| compound | symmetry | case | theory | remark | result | experimental value |
|---|---|---|---|---|---|---|
| V2NaKO6 | C2/c | - | DFT-r2SCAN | - | elastic stiffness constant C11 62.2 GPa; elastic stiffness constant C12 29.6 GPa; elastic stiffness constant C13 23.3 GPa; elastic stiffness constant C22 51.7 GPa; elastic stiffness constant C23 16.9 GPa; elastic stiffness constant C33 108 GPa | - |
| PbIn2Ca | P4/mmm | - | AM05 | - | theoretical band gap 0.00 eV | - |
| CuPd3Hf2 | P4mm | - | DFT-r2SCAN | - | wavelength of the reflectance dip 650 nm; reflectivity at the dip wavelength 32 % | - |
| Ga2ZnY3 | P4/mmm | - | SevenNet-l3i5 (machine-learned potential) | - | ΔEf -0.54 eV per atom | - |
| SnCrBiO6 | P4_2nm | - | r2SCAN+U | - | V/N 11.9 Å^3/atom | - |
| RuMoTi2 | P4/mmm | - | DFT-PBEsol | without LO-TO splitting | highest Γ-point phonon frequency 330 1/cm | - |
| Sc3P2Bi | P6_3/mmc | Ti_Sc center (3-fold site), site fraction 1/18 | r2SCAN+D3(BJ)+SOC | - | DOS within ~0.4 eV of EF 0.403 states/eV per atom | - |
| Ca2Cu2ZnO2S2 | I4/mmm | +1.5% biaxial strain in the (100) plane | SevenNet-l3i5+D3(BJ) (machine-learned potential) | - | V/N 14.4 Å^3/atom | - |
| Rb2MoH4Br2 | I4/mmm | - | DFT-PBEsol | - | lowest zone-centre optic mode frequency (negative when imaginary) -651.5 1/cm | - |
| C14H10FNO2 | P-1 | - | r2SCAN+rVV10 | - | zz component of the N electric-field-gradient tensor in its principal axis system -10.0 ×10²¹ V/m²; quadrupole asymmetry parameter for nitrogen 0.28; magnitude of the N quadrupole coupling constant 4.95 MHz; max. NQR freq. (N) 4.06 MHz; zz component of the F electric-field-gradient tensor in its principal axis system 27.2 ×10²¹ V/m²; quadrupole asymmetry parameter for fluorine 0.12 | - |
| VS2O8 | C2/m | - | r2SCAN+U+rVV10 | - | energy above the hull (EAH) 70 meV per atom; ρ 2.95 g/cm³ | - |
| BeHgMgS3 | P3m1 | (11-20)-oriented surface, film thickness 3.9 Å | HSE06@PBE | - | theoretical lowest direct bandgap 3.492 eV | - |
| SrGeS2 | R-3m | - | DFT-PBEsol | without LO-TO splitting | highest Γ-point phonon frequency 252 1/cm | - |
| Cu3Ir2Mo3 | Amm2 | - | PET-MAD-S 1.6 (machine-learned potential) | - | ΔEf 0.15 eV per atom | - |
| TaPtS2Te2 | P2/m | - | rev-vdW-DF2 | - | ρ 8.324 g/cm³; mean nearest-neighbour distance 2.554 angstrom; unit-cell parameter a 6.110 angstrom; cell length b 3.472 angstrom; c lattice constant 6.802 angstrom; cell angle beta (conventional cell) 106.0 deg | - |
| Cd5CaO6 | C2/m | - | DFT-r2SCAN | - | electron occupation of the 4d subshell per cadmium atom 9.9; occupied Cd 4d band center relative to the valence band maximum -6.72 eV; electron occupation of the 2p subshell per oxygen atom 5.3; occupied O 2p band center relative to the valence band maximum -1.99 eV | - |
| Al2SrSe4 | Cccm | La_Sr center, optimal growth conditions for forming the defect | r2SCAN+rVV10 with HSE06 band edges | further charges may be stable | formation energy with the Fermi level at midgap -0.03 eV | - |
| SrLaCuTe3 | Cmcm | - | r2SCAN+rVV10 | - | density-of-states mass of conduction electrons 0.77 m_0; effective conduction band density of states (300 K) 1.7e+19 cm^-3; energy separation between the two lowest conduction bands 0.21 eV; hole eff. mass 0.97 m_0; hole DOS effective mass 1.3 m_0; 300 K effective density of valence-band states NV 3.9e+19 cm^-3 | - |
| TaHgCsCl6 | P312 | - | DFT-HSE06 | - | theoretical minimum direct band gap 2.24 eV; bandgap calculated with spin–orbit coupling (SOC) 2.10 eV; theoretical direct gap Eg,dir with spin-orbit coupling included 2.14 eV | - |
| CuAu I | - | Mo_Au center, site fraction 1/16 | MACE-MPA-0 (machine-learned potential) | - | energy of substitution 1.76 eV | - |
| Cu5SiSb | P4/mmm | - | DFT-r2SCAN | - | optical dielectric constant (real part, 633 nm) 4.5; imaginary part of the relative permittivity at 633 nm 8.8 | - |
| Gd2Si2O7 | P2_1/c | 600 K | DFT-r2SCAN | - | cutoff frequency for 50% of the phonon heat transport 54 1/cm; cutoff frequency for 90% of the phonon heat transport 248 1/cm | - |
| rutile GeO2 | P42/mnm | vacancy of Ge next to a vacancy of O | DFT-HSE06 | the host may rearrange around v_Ge–v_O(+1); v_Ge–v_O can rearrange into a lower defect | metastable donor level (+/0) above Ev 1.48 eV; metastable donor level (+/0) below Ec 2.26 eV | - |
| PdK2S2 | Immm | - | DFT-r2SCAN | - | energy above the hull (EAH) 0.0 meV per atom; E_coh 3.42 eV per atom; ρ 3.42 g/cm³ | - |
| Bi2ZnCa2 | Cmc2_1 | electrons in the conduction band | r2SCAN + spin-orbit coupling | The undoped crystal's own electrons and holes change the coefficient by 10 μV/K or more up to 10²⁰ per cm³ at 300 K, up to 10²⁰ at 600 K and up to 10²⁰ at 900 K, and the second set's often at heavier doping and lower temperature too. Those values hang on the overlap, and on giving electrons and holes the same relaxation time. r2SCAN can close a real gap. HSE06 gives these bands no gap | S (900 K, doping 1e+18 cm⁻³) -22 uV/K; S (900 K, doping 1e+19 cm⁻³) -29 uV/K; S (900 K, doping 1e+20 cm⁻³) -79 uV/K; S (900 K, doping 1e+21 cm⁻³) -67 uV/K | - |
| Ba2CrWO6 | I4/mmm | at 600 K | r2SCAN+U | - | κ_lat 2.4 W m⁻¹ K⁻¹; isotopically pure lattice thermal conductivity 2.4 W m⁻¹ K⁻¹; lattice thermal conductivity at a grain size of 100 nm 2.1 W m⁻¹ K⁻¹; lattice thermal diffusivity αL 0.85 mm²/s; constant-volume heat capacity 2.83 MJ/(m³ K); heat-capacity-weighted anharmonic linewidth (% of frequency) 5.0 | - |
| CTe2 | R-3c | - | r2SCAN+D3(BJ) | - | ρ 4.269 g/cm³; mean nearest-neighbour distance 1.904 angstrom; unit-cell parameter a 13.09 angstrom; c lattice constant 16.81 angstrom; mean distance between the Te site and its first-shell neighbors 1.904 angstrom | - |
| InPd4La2P3 | P-4m2 | - | DFT-r2SCAN | - | plasma frequency 3.18 eV; rms Fermi velocity ⟨v_F²⟩^(1/2) 5.09 ×10⁵ m/s; ρ·λ 25.7 ×10⁻¹⁶ Ω m²; ħω_p,min 2.35 eV; highest plasma frequency ωp in any direction 3.53 eV; ρ × λ (best axis) 20.6 ×10⁻¹⁶ Ω m² | - |
| BeLi4O3 | Cc | - | DFT-r2SCAN | - | mean Bader atomic volume of lithium 3.0 Å³; mean Bader atomic volume of beryllium 1.6 Å³; mean Bader atomic volume of oxygen 18.3 Å³ | - |
| NdBN2 | R-3c | - | DFT-r2SCAN | 4f levels left out | energy above the hull (EAH) 0.0 meV per atom; ρ 6.17 g/cm³ | density = 6.24 g/cm³ (rhombohedral, calculated from X-ray cell) |
| parakeldyshite (ZrNa2Si2O7) | P-1 | - | DFT-r2SCAN | - | average vibrational frequency of the sodium atoms 166 1/cm; average vibrational frequency of the zirconium atoms 233 1/cm; average vibrational frequency of the silicon atoms 595 1/cm; average vibrational frequency of the oxygen atoms 482 1/cm | - |
| Sr2PbO4 | Pbam | holes | HSE06 + spin-orbit coupling | - | max. power factor/τ (T = 300 K) 12 ×10¹⁰ W/(m K² s); max. power factor/τ (T = 600 K) 26 ×10¹⁰ W/(m K² s); max. power factor/τ (T = 900 K) 32 ×10¹⁰ W/(m K² s) | - |